First-principles data

When Mo8WNb3 (Immm, orthorhombic) is calculated with r2SCAN meta-GGA, the real part of the dielectric function at 633 nm is -1.6 and the imaginary part of the dielectric function at 633 nm is 26.

When PtNi2Ge (I4/mcm, tetragonal) is calculated with r2SCAN meta-GGA, the real part of the dielectric function at 633 nm is -8.0 and the imaginary part of the dielectric function at 633 nm is 32.

We ran r2SCAN meta-GGA on Ga2RhSc3 (P4/mmm, tetragonal) and found that its real part of the dielectric function at 633 nm is -1.6 and its imaginary part of the dielectric function at 633 nm is 23.

When RhPd2Te6 (C2/m, monoclinic) is calculated with r2SCAN+rVV10, the real part of the dielectric function at 633 nm is -3.9 and the imaginary part of the dielectric function at 633 nm is 23.

When Sc4Ni2PdCu (R-3m) is calculated with r2SCAN meta-GGA, the real part of the dielectric function at 633 nm is -1.5 and the imaginary part of the dielectric function at 633 nm is 7.3.

When CuY6Se5 (C2/m, monoclinic) is calculated with r2SCAN meta-GGA, the real part of the dielectric function at 633 nm is -1.1 and the imaginary part of the dielectric function at 633 nm is 7.1.

We ran r2SCAN meta-GGA on Mn5V4Zr (P4/mmm, tetragonal) and found that its real part of the dielectric function at 633 nm is 4.4 and its imaginary part of the dielectric function at 633 nm is 18.

We ran r2SCAN meta-GGA on LaCo6Ge6 (P6/mmm) and found that its real part of the dielectric function at 633 nm is 6.2 and its imaginary part of the dielectric function at 633 nm is 21.

When Zn16MgCa2 (R3m, rhombohedral) is calculated with r2SCAN meta-GGA, the real part of the dielectric function at 633 nm is -12 and the imaginary part of the dielectric function at 633 nm is 31.

We ran r2SCAN meta-GGA on Y4RuZn3 (P4/mmm) and found that its real part of the dielectric function at 633 nm is -0.27 and its imaginary part of the dielectric function at 633 nm is 17.

We ran r2SCAN meta-GGA on AuPd4Y (F-43m, cubic) and found that its real part of the dielectric function at 633 nm is -4.2 and its imaginary part of the dielectric function at 633 nm is 23.

We ran r2SCAN meta-GGA on Al5MgLa6 (Cmmm, orthorhombic) and found that its real part of the dielectric function at 633 nm is -1.6 and its imaginary part of the dielectric function at 633 nm is 23.